| Formula | Space group | Functional | Remark | Result |
|---|---|---|---|---|
| monoclinic GaSbO<sub>3</sub> | P2<sub>1</sub>/c | HSE06 | - | volume of the conventional unit cell (20 atoms) 267.0 Å³ |
| Zn5Ge | Cmmm | r2SCAN | - | volume of the conventional unit cell 181.9 Å³; number of atoms in the cell 12; volume per atom 15.16 Å³ |
| AcHgTl | P63mc | PBEsol | - | volume of the conventional unit cell (6 atoms) 177.0 Å³ |
| orthorhombic Pb<sub>2</sub>Mn<sub>2</sub>PAs | Pmm2 | MACE-MPA-0 (machine-learned potential) | doubtful: it relaxed to a cell whose proportions differ from the given one's by over 8% | volume of the conventional unit cell 122.6 Å³; number of formula units Z 1 |
| trigonal Ga<sub>8</sub>P<sub>7</sub>As | P3m1 | PET-OMat-S (machine-learned potential) | - | volume of the conventional unit cell 339.8 Å³; number of atoms in the cell 16 |
| rhombohedral NaBa<sub>3</sub>OsO<sub>6</sub> | R-3c | r2SCAN | - | volume of the conventional unit cell (hexagonal axes) 1065 Å³; number of atoms in the cell 66 |
| trigonal In<sub>6</sub>NP<sub>4</sub>As | P3m1 | rSCAN | - | volume of the conventional unit cell (12 atoms) 291.7 Å³ |
| trigonal S | P3<sub>1</sub>21 | PBE+D3+SOC | doubtful: it relaxed to a cell whose proportions differ from the given one's by over 8% | volume of the conventional unit cell 76.28 Å³; number of atoms in the cell 3; volume per atom 25.43 Å³ |
| tetragonal La<sub>2</sub>Zn<sub>3</sub>GaGe<sub>4</sub> | P-4m2 | r2SCAN | - | volume of the conventional unit cell (Z = 1) 202.8 Å³ |
| tetragonal Mo<sub>5</sub>WRe<sub>2</sub> | P-4m2 | SevenNet-0 (machine-learned potential) | - | volume of the conventional unit cell 126.9 Å³; number of formula units Z 1 |
| monoclinic SbB<sub>3</sub>P<sub>3</sub>As | Cm | PBEsol | - | volume of the conventional unit cell (16 atoms) 258.0 Å³ |
| YHfTaO6 | P-1 | r2SCAN | - | volume of the conventional unit cell 206.3 Å³; number of atoms in the cell 18 |
| triclinic Na<sub>2</sub>CrTi<sub>2</sub>Te<sub>6</sub> | P-1 | r2SCAN+rVV10 | - | volume of the conventional unit cell 305.7 Å³; number of atoms in the cell 11 |
| B2 RhFe | Pm-3m | MACE-MPA-0 (machine-learned potential) | - | volume of the conventional unit cell (Z = 1) 27.45 Å³; volume per atom 13.72 Å³ |
| SnSb2Te4 | R-3m | optB88-vdW | - | volume of the conventional unit cell (hexagonal axes, 21 atoms) 727.8 Å³; volume per atom 34.66 Å³ |
| monoclinic VW<sub>2</sub>Al<sub>8</sub> | C2/m | r2SCAN | - | volume of the conventional unit cell (Z = 2) 324.9 Å³; volume per atom 14.77 Å³ |
| tetragonal LuPa<sub>3</sub>N<sub>4</sub> | P4/nmm | r2SCAN | - | volume of the conventional unit cell 235.2 Å³; number of formula units Z 2 |
| orthorhombic SnSi<sub>4</sub>C<sub>5</sub> | Imm2 | GFN1-xTB (tight binding) | - | volume of the conventional unit cell 232.2 Å³; number of formula units Z 2 |
| trigonal GaAlNSb | P3m1 | SevenNet-l3i5 (machine-learned potential) | - | volume of the conventional unit cell 75.11 Å³; number of atoms in the cell 4 |
| Ag4Cu3 | C2/m | r2SCAN+SOC | - | volume of the conventional unit cell 207.4 Å³; number of atoms in the cell 14; volume per atom 14.81 Å³ |
| tetragonal LuSc<sub>3</sub>In<sub>4</sub> | I4/mmm | r2SCAN | - | volume of the conventional unit cell (Z = 2) 366.0 Å³ |
| orthorhombic FeNi<sub>6</sub>Zn<sub>5</sub> | Cmmm | r2SCAN | - | volume of the conventional unit cell (Z = 2) 277.0 Å³ |
| cubic SnPb<sub>3</sub>S<sub>4</sub> | Pm-3m | PBEsol | - | volume of the conventional unit cell 202.3 Å³; number of formula units Z 1 |
| cubic Ag<sub>2</sub>W<sub>2</sub>O<sub>7</sub> | Fd-3m | HSE06 | - | volume of the conventional unit cell 1097 Å³; number of atoms in the cell 88 |